Computed values

KNa3Rh2O6 (C2/m, monoclinic) | DFT (r2SCAN) | nearest neighbours (Rh–O) 2.00 Å | nearest neighbours (Na–O) 2.23 Å | nearest neighbours (K–O) 2.49 Å
BaLaCuO4 (I4mm, tetragonal) | DFT (r2SCAN) (remark: may be too low, without LO-TO splitting) | highest phonon frequency 560 cm-1
Sr2TmInSe5 (Cmc2_1, orthorhombic) | r2SCAN+rVV10 | density 5.82 g/cm³ | energy above competing phases 10 meV/atom
Rb2MnAlSe4 (Fddd, orthorhombic) | r2SCAN+rVV10 | mean Bader basin volume (Rb) 29.5 Å³ | mean Bader basin volume (Mn) 13.8 Å³ | mean Bader basin volume (Al) 6.0 Å³ | mean Bader basin volume (Se) 41.0 Å³
ZnAl4 (I4/m, tetragonal) | DFT (r2SCAN) | interband ε2 (3 eV) 7.9 | interband ε2 (5 eV) 1.4
KSnVSe4 (Pm, monoclinic) | r2SCAN+rVV10 | mean Bader charge (K) 0.82 e | mean Bader charge (Sn) 1.37 e | mean Bader charge (V) 1.45 e | mean Bader charge (Se) -0.91 e
cubic dititanium carbide (110) deposited on c-BN (110) | r2SCAN+rVV10 (remark: this method failed a lab check: work of separation) | work of separation 2.00 J/m²
La2ZnPtO6 (P2_1/c, monoclinic), lithium substituting for zinc, at the defect's most favorable μ limit | r2SCAN with HSE06 band edges (remark: further charges may be stable) | formation energy with Fermi level in mid gap -0.73 eV
Ba(BF4)2 (C2/m, monoclinic) | DFT (r2SCAN) | quadrupole coupling size (B) 0.168 MHz | highest NQR line (B) 0.094 MHz
NbC (P6_3/mmc, hexagonal), tantalum substituting for niobium (site 1 of 2), substituted fraction x = 1/24 | DFT (PBEsol) | density of states within about 0.4 eV of the Fermi level 0.381 states/eV per atom
LaInO3 (P2_1/m, monoclinic) | DFT (r2SCAN) | formation energy -2.8 eV/atom
tantalum nitride (10-10) [P-6m2] deposited on hexagonal AuSn (10-10) | r2SCAN+rVV10 | work of separation 0.88 J/m² | shortest distance across 2.26 Å | contact potential 1.18 eV
Au2HfS3 (P-3m1, trigonal) | r2SCAN+rVV10 | formation energy -0.9 eV/atom
MgAg6Au5 (C2/m, monoclinic) | DFT (r2SCAN) | states at Fermi level with spin-orbit coupling 0.29 per eV per atom
Sc2Ir6C (Fm-3m) | DFT (r2SCAN) | field gradient Vzz (Sc) 0.00 ×10²¹ V/m² | field gradient Vzz (C) 0.00 ×10²¹ V/m²
PbSn3O8 (P-42_1m, tetragonal) | DFT (r2SCAN) (remark: no self-trapped carrier was found) | electron self-trapping energy 0.00 eV
Pb3TeSe8 (R-3m, rhombohedral) | rVV10 | lowest optical phonon at the zone centre (negative if imaginary) 27.22 cm⁻¹
PtGe on SiGe(110) | DFT (r2SCAN) | interface energy 0.379 J/m²
Hf2Pd6Au (C2/m) | DFT (r2SCAN) | mean Bader basin volume (Hf) 12.6 Å³ | mean Bader basin volume (Pd) 16.8 Å³ | mean Bader basin volume (Au) 19.1 Å³
Ca3HfZr2Bi6 (C2/m, monoclinic) | DFT-LDA | density of states within about 0.4 eV of the Fermi level 0.350 states/eV per atom
TiTe (P6_3/mmc, hexagonal), (10-10)-oriented surface, terminated by Te over 2 Ti | DFT (r2SCAN) | outer atoms move out from slab middle (Te) 0.15 Å
C16H15N5O (P-1, triclinic) | r2SCAN+rVV10 | electron density of states mass 10 m_e | effective density of conduction states at 300 K 8e+20 per cm³ | distance to the next conduction band 0.04 eV | hole density of states mass 18 m_e | effective density of valence states at 300 K 1.9e+21 per cm³ | distance to the next valence band 0.02 eV
KLi2OsBr8 (P-1, triclinic) | r2SCAN+rVV10 | electron density of states mass 9.3 m_e | effective density of conduction states at 300 K 7.2e+20 per cm³ | distance to the next conduction band of its spin 0.00 eV | hole mass 3.3 m_e | hole density of states mass 4.0 m_e | effective density of valence states at 300 K 2e+20 per cm³
Li2ZnSiS4 (I-42m, tetragonal) | DFT (PBEsol) | volume 19 Å³/atom
ReBrCl6 (C2/c, monoclinic) | r2SCAN+rVV10 shifted to the HSE06 gap | refractive index at 589 nm (nearly perpendicular to the ac plane) 2.17 | refractive index at 589 nm (at 32° from a) 2.51 | refractive index at 589 nm (at 51° from c) 3.79
SrMgSi (Pnma, orthorhombic) | DFT (r2SCAN) | highest mode slope 5.5 cm-1/GPa | highest mode Gruneisen parameter 0.86 | least Gruneisen parameter of modes from 50 cm-1 0.4 | bulk modulus 44 GPa
Rh7Ni2 (P-31m, trigonal) | DFT (r2SCAN) | net magnetic moment 0.5 μB/atom
KBa4Bi3O (I4/mcm, tetragonal) | hybrid DFT (HSE06) | electronic permittivity 7.58 | refractive index 2.75 | birefringence 0.035 | reflectance below the gap 0.218 | electronic polarisability 55.3 Å³ per formula unit
cubic tantalum carbide (100) deposited on fcc gold (100), lattice match 3 | r2SCAN+rVV10 | work of separation 1.92 J/m² | shortest distance across 2.39 Å | contact potential -1.58 eV
tri-α-PbO2-type ZnTa2O6, (131)-oriented surface, terminated by 2 O over O and 2 O | DFT (r2SCAN) | filled surface states above valence top 0.36 eV | tensile surface stress averaged over directions 1.5 N/m
YAuSe2 (Ama2, orthorhombic) | DFT (r2SCAN) | volume 24 Å³/atom
Ba5Bi2O2 (P4/mmm) | r2SCAN+rVV10 shifted to the HSE06 gap | theoretical onset above band gap 0.27 eV | onset of direct absorption at 10 per μm 1.83 eV | direct absorption at 589 nm 13 per μm | efficiency of an ideal solar cell 0.5 μm thick by direct absorption 20.0 %